Task: estimate the r²SCAN result for Sn4CuRh3Ca2 (P-4m2).
Answer: plasma frequency 4.35 eV, rms Fermi velocity 5.27 ×10⁵ m/s, resistivity times mean free path 14.3 ×10⁻¹⁶ Ω m², lowest plasma frequency 3.12 eV, highest plasma frequency 4.85 eV and resistivity times mean free path along best axis 11.5 ×10⁻¹⁶ Ω m²

Task: estimate the r²SCAN result for Rh3NdB2 (P6/mmm).
Answer: plasma frequency 4.81 eV, rms Fermi velocity 5.06 ×10⁵ m/s, resistivity times mean free path 11.9 ×10⁻¹⁶ Ω m², lowest plasma frequency 3.18 eV, highest plasma frequency 7.00 eV and resistivity times mean free path along best axis 5.91 ×10⁻¹⁶ Ω m²

Task: estimate the r²SCAN result for WAl14 (P42/mnm).
Answer: plasma frequency 4.16 eV, rms Fermi velocity 5.01 ×10⁵ m/s, resistivity times mean free path 16.0 ×10⁻¹⁶ Ω m², lowest plasma frequency 3.80 eV, highest plasma frequency 4.80 eV and resistivity times mean free path along best axis 12.0 ×10⁻¹⁶ Ω m²

Task: estimate the r²SCAN result for GaCuPdMg3Y3 (P-6).
Answer: plasma frequency 3.59 eV, rms Fermi velocity 3.53 ×10⁵ m/s, resistivity times mean free path 15.4 ×10⁻¹⁶ Ω m², lowest plasma frequency 2.76 eV, highest plasma frequency 4.84 eV and resistivity times mean free path along best axis 8.89 ×10⁻¹⁶ Ω m²

Task: estimate the r2SCAN+rVV10 result for InHgCl (I4/mmm).
Answer: plasma frequency 2.41 eV, rms Fermi velocity 9.52 ×10⁵ m/s, resistivity times mean free path 86.3 ×10⁻¹⁶ Ω m², lowest plasma frequency 0.91 eV, highest plasma frequency 2.88 eV and resistivity times mean free path along best axis 62.6 ×10⁻¹⁶ Ω m²

Q: What does r²SCAN give for RuCoLa3 (P21/m)?
A: The plasma frequency is 1.94 eV, the rms Fermi velocity is 2.43 ×10⁵ m/s, the resistivity times mean free path is 33.9 ×10⁻¹⁶ Ω m², the lowest plasma frequency is 1.50 eV, the highest plasma frequency is 2.42 eV and the resistivity times mean free path along best axis is 23.4 ×10⁻¹⁶ Ω m².

Task: estimate the r²SCAN result for NbAu8 (I4/mmm).
Answer: plasma frequency 5.27 eV, rms Fermi velocity 6.75 ×10⁵ m/s, resistivity times mean free path 12.9 ×10⁻¹⁶ Ω m², lowest plasma frequency 4.82 eV, highest plasma frequency 6.07 eV and resistivity times mean free path along best axis 9.41 ×10⁻¹⁶ Ω m²

Q: What does r²SCAN give for V3Ag2TeS6 (Amm2)?
A: The plasma frequency is 1.44 eV, the rms Fermi velocity is 1.98 ×10⁵ m/s, the resistivity times mean free path is 50.2 ×10⁻¹⁶ Ω m², the lowest plasma frequency is 0.76 eV, the highest plasma frequency is 1.73 eV and the resistivity times mean free path along best axis is 34.9 ×10⁻¹⁶ Ω m².

Task: estimate the r²SCAN result for MgAu2Zn (Fm-3m).
Answer: plasma frequency 8.84 eV, rms Fermi velocity 14.4 ×10⁵ m/s and resistivity times mean free path 9.14 ×10⁻¹⁶ Ω m²

Task: estimate the r²SCAN result for Sn2Al3AuCa3 (P-62m).
Answer: plasma frequency 2.31 eV, rms Fermi velocity 5.40 ×10⁵ m/s, resistivity times mean free path 50.9 ×10⁻¹⁶ Ω m², lowest plasma frequency 2.22 eV, highest plasma frequency 2.36 eV and resistivity times mean free path along best axis 50.9 ×10⁻¹⁶ Ω m²

Task: estimate the r2SCAN+rVV10 result for LaRuSb2 (P4/nmm).
Answer: plasma frequency 3.92 eV, rms Fermi velocity 5.96 ×10⁵ m/s, resistivity times mean free path 21.5 ×10⁻¹⁶ Ω m², lowest plasma frequency 2.20 eV, highest plasma frequency 4.54 eV and resistivity times mean free path along best axis 17.1 ×10⁻¹⁶ Ω m²

Q: What does r²SCAN give for AlMo14Nb (Cmmm)?
A: The plasma frequency is 4.70 eV, the rms Fermi velocity is 4.69 ×10⁵ m/s, the resistivity times mean free path is 11.5 ×10⁻¹⁶ Ω m², the lowest plasma frequency is 4.06 eV, the highest plasma frequency is 5.04 eV and the resistivity times mean free path along best axis is 9.78 ×10⁻¹⁶ Ω m².

Task: estimate the r²SCAN result for Ni2CoLa (R-3m).
Answer: plasma frequency 3.64 eV, rms Fermi velocity 3.80 ×10⁵ m/s, resistivity times mean free path 14.9 ×10⁻¹⁶ Ω m², lowest plasma frequency 2.78 eV, highest plasma frequency 4.00 eV and resistivity times mean free path along best axis 12.4 ×10⁻¹⁶ Ω m²

Task: estimate the r²SCAN result for Ga2Mo2Ti (P4/mbm).
Answer: plasma frequency 2.00 eV, rms Fermi velocity 2.45 ×10⁵ m/s, resistivity times mean free path 33.4 ×10⁻¹⁶ Ω m², lowest plasma frequency 1.89 eV, highest plasma frequency 2.19 eV and resistivity times mean free path along best axis 24.3 ×10⁻¹⁶ Ω m²

Task: estimate the r²SCAN result for ZnCu2Hf2 (P4/mbm).
Answer: plasma frequency 3.55 eV, rms Fermi velocity 3.63 ×10⁵ m/s, resistivity times mean free path 15.2 ×10⁻¹⁶ Ω m², lowest plasma frequency 2.35 eV, highest plasma frequency 5.18 eV and resistivity times mean free path along best axis 7.55 ×10⁻¹⁶ Ω m²

Q: What does r²SCAN give for Sc3Au2Zn4 (C2/m)?
A: The plasma frequency is 4.39 eV, the rms Fermi velocity is 5.34 ×10⁵ m/s, the resistivity times mean free path is 14.5 ×10⁻¹⁶ Ω m², the lowest plasma frequency is 3.57 eV, the highest plasma frequency is 5.36 eV and the resistivity times mean free path along best axis is 9.91 ×10⁻¹⁶ Ω m².

Task: estimate the r²SCAN result for Rh4MnSr2As3 (P-4m2).
Answer: plasma frequency 2.13 eV, rms Fermi velocity 2.64 ×10⁵ m/s, resistivity times mean free path 33.0 ×10⁻¹⁶ Ω m², lowest plasma frequency 1.18 eV, highest plasma frequency 2.47 eV and resistivity times mean free path along best axis 24.9 ×10⁻¹⁶ Ω m²

Q: What does r²SCAN give for In4AuCa (Cmcm)?
A: The plasma frequency is 4.49 eV, the rms Fermi velocity is 8.38 ×10⁵ m/s, the resistivity times mean free path is 22.4 ×10⁻¹⁶ Ω m², the lowest plasma frequency is 4.15 eV, the highest plasma frequency is 5.10 eV and the resistivity times mean free path along best axis is 18.7 ×10⁻¹⁶ Ω m².

Q: What does r²SCAN give for Zn2Ru2P (P4/mbm)?
A: The plasma frequency is 4.03 eV, the rms Fermi velocity is 5.20 ×10⁵ m/s, the resistivity times mean free path is 17.0 ×10⁻¹⁶ Ω m², the lowest plasma frequency is 2.48 eV, the highest plasma frequency is 6.02 eV and the resistivity times mean free path along best axis is 7.78 ×10⁻¹⁶ Ω m².

Task: estimate the r²SCAN result for Nd3B2N4 (Immm).
Answer: plasma frequency 2.86 eV, rms Fermi velocity 6.27 ×10⁵ m/s, resistivity times mean free path 39.2 ×10⁻¹⁶ Ω m², lowest plasma frequency 2.04 eV, highest plasma frequency 3.21 eV and resistivity times mean free path along best axis 31.0 ×10⁻¹⁶ Ω m²

Task: estimate the r²SCAN result for Zn7Mg (Fm-3m).
Answer: plasma frequency 9.65 eV, rms Fermi velocity 13.5 ×10⁵ m/s and resistivity times mean free path 7.59 ×10⁻¹⁶ Ω m²

Q: What does r2SCAN+rVV10 give for La5Se5S (C2/m)?
A: The plasma frequency is 3.38 eV, the rms Fermi velocity is 5.86 ×10⁵ m/s, the resistivity times mean free path is 26.1 ×10⁻¹⁶ Ω m², the lowest plasma frequency is 2.72 eV, the highest plasma frequency is 3.98 eV and the resistivity times mean free path along best axis is 20.1 ×10⁻¹⁶ Ω m².

Q: What does r²SCAN give for Cu2SrBaGe2 (P-3m1)?
A: The plasma frequency is 4.45 eV, the rms Fermi velocity is 4.56 ×10⁵ m/s, the resistivity times mean free path is 14.2 ×10⁻¹⁶ Ω m², the lowest plasma frequency is 1.43 eV, the highest plasma frequency is 5.36 eV and the resistivity times mean free path along best axis is 10.2 ×10⁻¹⁶ Ω m².

Task: estimate the r²SCAN result for PtFe2MnN (P4/mmm).
Answer: plasma frequency 3.56 eV, rms Fermi velocity 3.31 ×10⁵ m/s, resistivity times mean free path 15.2 ×10⁻¹⁶ Ω m², lowest plasma frequency 3.41 eV, highest plasma frequency 3.85 eV and resistivity times mean free path along best axis 13.8 ×10⁻¹⁶ Ω m²